δ-Al₃Ni₂, at p = 4 GPa / DFT (PBEsol) / ρ_0λ along c: 18.39 10⁻¹⁶ Ω m²